Simulation summary

Q: What does PBEsol give for CdZn3SSeTe2 (No. 8)?
A: The volume of the conventional unit cell is 408.7 Å³ and the number of atoms in the cell is 16.

Q: What does r²SCAN+D3(BJ) give for Hf2ZrNb2S10 (Cm)?
A: The unit cell volume is 632.2 Å³ and the number of atoms in the cell is 30.